Calculated properties

When B19 MoRh (space group Pmma) (calculated at 300 K) is calculated with r²SCAN, the median v_g (heat carriers, lowest-κ direction) is 1.6 km/s and the τ_median of heat carriers along the axis of smallest κ is 13 ps. When Mg2NiCu5 intermetallic (space group P4/mmm) is calculated with r²SCAN, the real part of the relative permittivity at 633 nm is -15 and the dielectric loss factor ε″ at 633 nm wavelength is 12. We ran HSE06 on tetragonal AlInP2(001) [zincblende (100)] deposited on tetragonal ZnSiAs2(100), fit 4 (remark: not checked against measurements) and found that its barrier height for holes going from AlInP2 to ZnSiAs2 is -0.51 eV and its barrier height for electrons going from ZnSiAs2 to AlInP2 is -0.02 eV. We ran PET-OMat-S (machine-learned potential) on Ti3Co2 intermetallic (space group P4/mmm) and found that its elastic tensor component C44 is 64.20 GPa, its Poisson's ratio (Voigt–Reuss–Hill average) is 0.328, its polycrystalline longitudinal sound velocity is 5.886 km/s, its polycrystalline shear wave velocity is 2.981 km/s and its θ_D^el is 413.3 K. We ran r²SCAN on InAsSe3 (space group C2/m) and found that its r²SCAN energy gap without spin-orbit interaction is 0.44 eV. We ran HSE06 with spin–orbit coupling on n-type carriers in potassium sodium indium phosphide K2NaInP2 (space group Ibam) and found that its absolute Seebeck coefficient S(T = 900 K) at doping level N = 1e+18 cm⁻³ is -458 μV K⁻¹, its absolute Seebeck coefficient S(T = 900 K) at doping level N = 1e+19 cm⁻³ is -271 μV K⁻¹ and its absolute Seebeck coefficient S(T = 900 K) at doping level N = 1e+20 cm⁻³ is -152 μV K⁻¹. We ran r²SCAN on Sc2Rh3Si5 (space group C2/c) and found that its bare conduction-electron plasma energy E_p is 2.20 eV, its lowest principal unscreened plasma frequency is 2.06 eV, its lowest plasmon energy is 19.24 eV, its solar absorptivity of the opaque material is 49 %, its daylight transmittance of a 10 nm film is 27 % and its hyperbolic bandwidth is 0.00 eV. When the barium scandium ruthenium oxide Ba2ScRuO6 (space group Fm-3m) is calculated with HSE06 (remark: not the ground state), the average volume per atom is 13.4 Å^3/atom. When the scandium indium vanadium oxide ScIn2VO6 (space group R3) (calculated at 300 K) is calculated with r²SCAN+U, the lattice thermal conductivity κ_L in the a direction is 6.2 W m⁻¹ K⁻¹, the lattice thermal conductivity along [010] is 6.2 W m⁻¹ K⁻¹ and the LTC along the c-axis is 6.4 W m⁻¹ K⁻¹. We ran CCSD(T) embedded in RPA+ on O_i diffusion in hexagonal BN (net charge 0) (remark: this method missed its lab check) and found that its diffusion barrier in the (0 0 1) plane is 0.86 eV. When the cesium silver vanadium bromide CsAgVBr6 (space group C2) is calculated with HSE06, the maximum magnitude of the atomic-sphere moment μ(V) is 1.82 Bohr magnetons, the maximum magnitude of the atomic-sphere moment μ(Ag) is 0.32 Bohr magnetons and the maximum magnitude of the atomic-sphere moment μ(Br) is 0.14 Bohr magnetons. We ran HSE06 with spin–orbit coupling on p-type carriers in Zr3O3N2 (space group Cmcm) and found that its absolute Seebeck coefficient S(T = 600 K) at doping level N = 1e+18 cm⁻³ is 765 μV K⁻¹, its absolute Seebeck coefficient S(T = 600 K) at doping level N = 1e+19 cm⁻³ is 566 μV K⁻¹, its absolute Seebeck coefficient S(T = 600 K) at doping level N = 1e+20 cm⁻³ is 370 μV K⁻¹ and its absolute Seebeck coefficient S(T = 600 K) at doping level N = 1e+21 cm⁻³ is 189 μV K⁻¹.